Simulation summary

InAlNbSe5 (P63mc); r²SCAN+rVV10; unit cell volume: 394.2 Å³; number of atoms in the cell: 16
ZnTi2 (Cmcm, #63); r2SCAN meta-GGA; unit cell volume (12 atoms): 192.6 Å³
NbSe2I2 (C2/m, #12); rVV10; unit cell volume (20 atoms): 615.4 Å³
AgRu (P4/mmm, #123); revPBE; unit cell volume (2 atoms): 31.93 Å³; volume per atom: 15.97 Å³
AlZnPdRh (P4mm, #99); DFT (PBEsol); unit cell volume: 53.80 Å³; number of atoms in the cell: 4
Cr2As (P4/nmm); DFT (PBE); unit cell volume (6 atoms): 80.58 Å³; volume per atom: 13.43 Å³
MoNbB4 (Immm, #71); optB88-vdW; unit cell volume (12 atoms): 109.3 Å³
SnV2I6 (P-3m1); r²SCAN+rVV10; unit cell volume: 311.5 Å³; number of atoms in the cell: 9; volume per atom: 34.61 Å³
In2PAs (P3m1); DFT-LDA; unit cell volume: 104.4 Å³; number of formula units Z: 1; volume per atom: 26.10 Å³
Al2Mg3C2S2 (P-3m1, #164); r²SCAN+rVV10; unit cell volume: 124.7 Å³; number of formula units Z: 1
Fe3Co2 (R-3m); r2SCAN meta-GGA; unit cell volume (hexagonal axes): 171.6 Å³; number of atoms in the cell: 15; volume per atom: 11.44 Å³
Fe5Ge2 (P63cm, #185); r2SCAN meta-GGA; unit cell volume (42 atoms): 532.6 Å³